Task: estimate the r²SCAN with HSE06's shift result for a-Si:H (35 at.% H, 1.953 g/cc) (remark: a learned potential made the glass; this method failed a lab check: refractive index).
Answer: n(633 nm) 3.315

Task: estimate the r²SCAN with HSE06's shift result for a-InSiGaO<sub>x</sub> (In:Si:Ga = 59:27:14) (remark: a learned potential made the glass).
Answer: n(633 nm) 1.898

Q: What does r²SCAN with HSE06's shift give for amorphous In56Sn25Zn14Ga5 oxide (remark: a learned potential made the glass)?
A: The n(633 nm) is 2.103.

Task: estimate the r²SCAN with HSE06's shift result for a-SiMgTiO<sub>x</sub> (Si:Mg:Ti = 56:39:5) (remark: a learned potential made the glass).
Answer: n(633 nm) 1.619

Task: estimate the r²SCAN with HSE06's shift result for amorphous tin zinc oxide (Sn<sub>0.5</sub>Zn<sub>0.5</sub>O<sub>1.5</sub>) (remark: a learned potential made the glass).
Answer: n(633 nm) 2.072

Q: What does r²SCAN with HSE06's shift give for a-ZnInSiO<sub>x</sub> (Zn:In:Si = 56:24:20) (remark: a learned potential made the glass)?
A: The n(633 nm) is 1.913.

Task: estimate the r²SCAN with HSE06's shift result for a-InGeSnO<sub>x</sub> (In:Ge:Sn = 63:28:9) (remark: a learned potential made the glass).
Answer: n(633 nm) 2.036

Q: What does r²SCAN with HSE06's shift give for a-Si<sub>3</sub>N<sub>2</sub> (2.742 g/cc) (remark: a learned potential made the glass; this method failed a lab check: refractive index)?
A: The n(633 nm) is 2.963.